Sr<sub>2</sub>Cu(PO<sub>4</sub>)<sub>2</sub> (space group C2/m, monoclinic), (001) facet, O termination above O and Sr, from the bulk band edges; HSE; surface ionization energy: 7.40 eV
Zn3N2 (space group Ia-3); r2SCAN + spin-orbit coupling (remark: The undoped crystal's own electrons and holes change the coefficient by 10 μV/K or more up to 10¹⁹ per cm³ at 300 K, up to 10²⁰ at 600 K and up to 10²⁰ at 900 K, and the second set's often at heavier doping and lower temperature too. Those values, of which some even have their sign reversed, hang on the gap, and on giving electrons and holes the same relaxation time. r2SCAN usually makes a gap too narrow. HSE06 gives these bands a gap of 0.93 eV); undoped Seebeck coefficient with scattering by density of states (300 K): -84 μV/K; undoped Seebeck coefficient with scattering by density of states (600 K): -39 μV/K; undoped Seebeck coefficient with scattering by density of states (900 K): -31 μV/K